{"compound": "Cs3CeNp3S8", "space_group": "R-3m", "method": "r²SCAN+rVV10", "DOS at the Fermi level (SOC included) [per eV per atom]": 0.59}
{"compound": "BiScO3 (bismuth scandium oxide)", "space_group": "R3c", "system": "Sn atom occupying a Bi lattice site, in the growth that favours it most", "method": "r²SCAN with HSE06 band edges", "formation energy in the +1 charge state with the Fermi level at the valence band maximum [eV]": -0.81, "formation energy in the 0 charge state with the Fermi level at the valence band maximum [eV]": 2.12, "formation energy in the -1 charge state with the Fermi level at the valence band maximum [eV]": 4.17}